First-principles data

Q: What does LDA give for Y3Ni2MnAl3 in P-62m (spins up-up-down)?
A: The net magnetic moment μ is 0.07 μB/atom.

Q: What does r2SCAN give for the tin vanadium oxide SnV6O12 in #148?
A: The volumetric mass density is 5.39 g/cm^3, the ΔE vs. competing phases is 69 meV atom⁻¹, the cohesive energy E_c is 5.92 eV per atom and the DOS at E_F is 0.34 per eV per atom.

Task: estimate the r2SCAN result for the yttrium iron silicide YFe10Si2 in #71.
Answer: bulk resistivity times mean free path along the axis where the product is largest 17.1 ×10⁻¹⁶ Ω m² and spin polarization P of the electric current 61 %

Q: What does r2SCAN with HSE06 band edges give for the point defect F_S in strontium disulfide in #140 (remark: further charges may be stable)?
A: The free-to-bound emission linewidth at 300 K (electron capture in charge state 0) is 0.45 eV.

Task: estimate the r2SCAN with HSE06 band edges result for a crystalline TaTi gate on a-ZrO2, with 7 O/nm² at the interface (remark: a learned potential made the glass; doubtful).
Answer: Φ_Bp 4.007 eV

Q: What does HSE06 give for SnGe2S3 in #11?
A: The theoretical E_g is 0.44 eV.

Q: What does TASK give for Cu2GeTeS2 in #44?
A: The theoretical direct–fundamental bandgap difference (TASK) is 0.27 eV.

Task: estimate the r2SCAN+U result for Na2MnP5O15 in #11.
Answer: relative change in magnetic moment per unit volumetric strain, (dM/M)/(dV/V) 0.04 and K 35.3 GPa

Task: estimate the r2SCAN result for the point defect Li_i^{0} in CsClF6 in #148 (24-atom cell).
Answer: total magnetization of the cell 1 μ_B and largest local spin magnetic moment μ_spin 0.421 μ_B

Task: estimate the HSE06+SOC result for GaAs0.6875P0.3125/ZnSe on Ge(110) (remark: this method failed a lab check: barrier for electrons).
Answer: CBM of ZnSe relative to GaAs0.6875P0.3125 -0.0368 eV

Task: estimate the r2SCAN+rVV10 result for KTlMgBr4 in P21/m.
Answer: zz component of the K electric-field-gradient tensor in its principal axis system -0.82 ×10²¹ V/m², η of the EFG at K 0.95, size of the K NMR quadrupolar coupling C_Q 1.19 MHz, maximum potassium nuclear quadrupole resonance (NQR) frequency 0.680 MHz, zz component of the Tl electric-field-gradient tensor in its principal axis system -3.77 ×10²¹ V/m² and η of the EFG at Tl 0.78

Task: estimate the r2SCAN+rVV10 result for C9H14ClNO4 in #2.
Answer: distance to the convex hull 435 meV atom⁻¹, cohesive energy E_c 4.30 eV per atom and volumetric mass density 1.54 g/cm^3

Q: What does PBEsol give for PtS in P42/mmc (+1.5% biaxial strain in the (001) plane)?
A: The effective mass of electrons is 1.07 m₀.

Q: What does r2SCAN give for the iron aluminum boride Fe6Al2B in #225?
A: The DOS at the Fermi level is 0.80 per eV per atom.

Task: estimate the PET-OMat-S (machine-learned potential) result for the Co-Pt-Al compound CoPt3Al4 in #146.
Answer: transverse elastic wave velocity in the polycrystal 2.606 km/s and Debye temperature from elastic constants 358.4 K

Q: What does r2SCAN+rVV10 give for Cd2SnGeAs4 in I-4?
A: The volumetric mass density is 5.62 g/cm^3, the ΔE vs. competing phases is 3 meV atom⁻¹ and the cohesive energy E_c is 2.96 eV per atom.